Calculated properties

Compound	Symmetry	Method	Result
Au₃Ge	Imm2	DFT-PBEsol	unit cell volume 141.0 Å³; number of formula units Z 2; volume per atom 17.63 Å³
TiMoSi4	F222	DFT-PBEsol	unit cell volume (24 atoms) 325.2 Å³
Ta3Co2Mo4	P-3m1	MACE-MPA-0 (machine-learned potential)	unit-cell volume (Z = 1) 139.2 Å³
Y₂ZnAl	Fm3̄m	vdW-DF3-opt1	unit cell volume (16 atoms) 358.4 Å³